{"formula": "AgBC4N4", "sg": "P-43m", "case": "uniaxial strain ∥ [001]: -0.8%", "xc": "LDA", "CBM effective mass [m_e]": 2.89}
{"formula": "MgO4Zn3", "sg": "Pmc21", "case": "shear strain of +1.5% between the [010] and [001] directions", "xc": "GGA-PBEsol", "CBM effective mass [m_e]": 0.21}
{"formula": "Sr2CN2H2", "sg": "P-3m1", "xc": "rev-vdW-DF2", "CBM effective mass [m_e]": 0.82}
{"formula": "O3SrZn2", "sg": "Immm", "xc": "r²SCAN", "CBM effective mass [m_e]": 0.30}
{"formula": "Ti(HPO4)2·H2O", "sg": "P21/c", "xc": "r2SCAN+rVV10", "CBM effective mass [m_e]": 6.90}
{"formula": "Br8Cs3Mn2Rb", "sg": "P-3m1", "xc": "r2SCAN+U+rVV10", "CBM effective mass [m_e]": 0.47}
{"formula": "BiI6InK2", "sg": "R3", "xc": "HSE06", "CBM effective mass [m_e]": 0.38}
{"formula": "MgSe2Zn", "sg": "P3m1", "xc": "HLE17", "CBM effective mass [m_e]": 0.20}